DFT results

[DFT (r2SCAN)] orthorhombic Ir1 Ta1 (Pnma, #62): cell volume V = 130.0 Å³, number of formula units Z = 4, volume per atom = 16.25 Å³